Computed values

Compound & Space group & System & Method & Surface energy per unit area [J/m^2] \\
\hline
PtMgSr & #62 & (101) surface & r2SCAN & 0.69 \\